Calculated properties

LaAgAu2 (I4/mmm) by PET-OMat-S (machine-learned potential) => volume of the unit cell 183.9 Å³, number of atoms in the cell 8
InAlNAs (P3m1) by PBEsol => volume of the unit cell (Z = 1) 74.91 Å³
monoclinic Mg1 O2 Zn1 (#8) by PET-OMat-S (machine-learned potential) => volume of the unit cell 196.9 Å³, number of formula units Z 4
tetragonal Ba1 Cr1 S2 (#129) by PET-OMat-S (machine-learned potential) => volume of the unit cell 197.0 Å³, number of atoms in the cell 8